Calculated properties

| compound | symmetry | theory | ħω_p (intraband, unscreened) [eV] | lowest bare plasma energy over all polarisations [eV] | energy of the lowest plasmon mode [eV] | −Re(ε)/Im(ε) at a wavelength of 633 nm | solar absorptivity of the opaque material [%] | visible light transmission (VLT) through a 10 nm film [%] |
|---|---|---|---|---|---|---|---|---|
| Ni2 Sc2 Zn1 | Immm | DFT-r2SCAN | 4.23 | 2.82 | 13.52 | 0.09 | 41 | 26 |